formula & symmetry & case & method & remark & result \\
\hline
tetragonal Pd$_{9}$CuZn$_{2}$ & P4/mmm, no. 123 & Ga-for-Zn substitution, substituted fraction x = 1/8 & r²SCAN+SOC & doubtful: it includes the strain energy of another functional's geometry & substitution energy -0.48 eV \\
glassy Ge–As–S (38 at.% Ge, 32 at.% As and 30 at.% S) & - & - & r²SCAN+rVV10 & a learned potential made the glass & density 4.233 g/cm³; Young's modulus 38.602 GPa; mean coordination 3.097; mean bond length 2.409 Å; formation energy -0.045 eV/atom \\
Cu2MgSiTe3S & Cm, No. 8 & - & r²SCAN+rVV10 & - & rms displacement at 298 K (S, a) 0.102 Å; rms displacement at 298 K (S, b) 0.107 Å; rms displacement at 298 K (S, c) 0.098 Å \\
Cd5SeS4 & R3m & interstitial Se & r²SCAN+rVV10 with HSE06 band edges & - & emission width at 300 K (electron capture at charge +1) 0.33 eV \\
CaTa2O3(PO4)2 & C2/c & at 600 K & DFT (r2SCAN) & - & lattice thermal conductivity 1.9 W/(m K); isotopically pure lattice thermal conductivity 1.9 W/(m K); lattice thermal conductivity in 100 nm grains 1.7 W/(m K); lattice thermal diffusivity 0.70 mm²/s; isochoric heat capacity 2.76 MJ/(m³ K); heat capacity weighted anharmonic linewidth percent of frequency 4.8 \\
hexagonal MgZrCu & P$\bar{6}$2m, no. 189 & - & DFT (r2SCAN) & - & states at the Fermi level per eV per atom of its element (Zr 4d) 1.47; states at the Fermi level per eV per atom of its element (Cu 3d) 0.12 \\
orthorhombic Ti$_{2}$RhAl$_{5}$ & Cmmm, no. 65 & - & hybrid DFT (HSE06) & - & computed band gap 0.00 eV \\
Ge3Si3C2 & Pmm2 & at 1.5 GPa & GFN1-xTB (tight binding) & - & lowest optical phonon at the zone centre (negative if imaginary) 75.61 cm⁻¹ \\
orthorhombic MoAlGe & Fdd2, no. 43 & gap: HSE06, wavelength: 365, period: 100, width: 30, height: 150 & Meep, on r²SCAN & - & wire-grid extinction ratio at 365 nm 42.9 dB; wire-grid transmittance at 365 nm 59 % \\
orthorhombic PdAl$_{7}$ & Cmcm, no. 63 & - & DFT (r2SCAN) & - & states at the Fermi level per eV per atom of its element (Pd 4d) 0.19; states at the Fermi level per eV per atom of its element (Al 3p) 0.22 \\
orthorhombic MgHF & Pmn2$_{1}$, no. 31 & - & DFT (r2SCAN) & - & electron effective mass 0.62 electron masses \\
monoclinic Cu$_{2}$TiTe$_{3}$ & C2/m, no. 12 & - & HSE06 with spin-orbit coupling & - & computed band gap 0.31 eV \\
ThOs2P2 & P4/nmm & (110) surface & DFT (r2SCAN) & - & surface energy 1.71 J/m² \\
tetragonal Li$_{2}$InAlTe$_{4}$ & I$\bar{4}$, no. 82 & - & DFT-PBEsol & - & elastic constant C33 39.30 GPa; elastic constant C44 16.50 GPa; highest zone-centre vibration of the computed cell 333.1 cm⁻¹; Poisson's ratio (Hill average) 0.320; longitudinal speed of sound in a polycrystal 3.095 km/s; transverse speed of sound in a polycrystal 1.592 km/s \\
tetragonal Mn$_{2}$Au$_{3}$ & I4/mmm, no. 139 & - & DFT (r2SCAN) & - & density 13.97 g/cm³; cohesive energy 3.67 eV/atom; states at Fermi level 0.268 per eV per atom \\
trigonal BaMgAu$_{2}$In$_{2}$ & P$\bar{3}$m1, no. 164 & - & hybrid DFT (HSE06) & - & lowest optical phonon at the zone centre (negative if imaginary) 41.58 cm⁻¹ \\
orthorhombic ordered MgTe$_{0.8}$S$_{0.2}$ & Immm, no. 71 & - & diffusion Monte Carlo on cohesion (with LDA's fixed nodes) & - & cohesive energy by diffusion Monte Carlo 3.16 eV per atom \\
Mg3TeO6 & R-3 & holes & HSE06+SOC & The holes are so heavy that they may hop rather than move in bands, which the calculation assumes & Seebeck coefficient at 600 K (doping 1e+18 per cm³) 820 μV/K; Seebeck coefficient at 600 K (doping 1e+19 per cm³) 622 μV/K; Seebeck coefficient at 600 K (doping 1e+20 per cm³) 423 μV/K; Seebeck coefficient at 600 K (doping 1e+21 per cm³) 223 μV/K \\
tetragonal AlCrSnO$_{6}$ & P4$_{2}$nm, no. 102 & - & r²SCAN+U & - & states at the Fermi level per eV per atom of its element (Al 3p) 0.007; states at the Fermi level per eV per atom of its element (Cr 3d) 0.24; states at the Fermi level per eV per atom of its element (Sn 5s) 0.001; states at the Fermi level per eV per atom of its element (Sn 5p) 0.009; states at the Fermi level per eV per atom of its element (O 2p) 0.046 \\
tetragonal Ti$_{2}$CrRh & P4/mmm, no. 123 & - & DFT (r2SCAN) & - & permittivity at 633 nm (ε1) 1.7; permittivity at 633 nm (ε2) 25 \\
monoclinic Sc$_{3}$PtGe$_{3}$ & C2/m, no. 12 & - & DFT (r2SCAN) & - & interband ε2 (0.5 eV) 60; interband ε2 (0.75 eV) 46; interband ε2 (1 eV) 30; interband ε2 (1.25 eV) 15; interband ε2 (1.5 eV) 16; interband ε2 (2 eV) 14 \\
rhombohedral Tl$_{2}$SrNb$_{6}$Cl$_{18}$ & R$\bar{3}$, no. 148 & - & DFT (r2SCAN) & - & field gradient Vzz (Nb) -7.86 ×10²¹ V/m²; field gradient's asymmetry (Nb) 0.04; quadrupole coupling size (Nb) 60.8 MHz; highest NQR line (Nb) 10.1 MHz \\
rhombohedral RbErO$_{2}$ & R$\bar{3}$m, no. 166 & - & DFT (r2SCAN) & - & quadrupole coupling size (O) 0.063 MHz; highest NQR line (O) 0.019 MHz \\
monoclinic Na$_{3}$La$_{2}$SmS$_{6}$ & C2/m, no. 12 & - & r²SCAN+rVV10 & - & distance to the next valence band 0.00 eV \\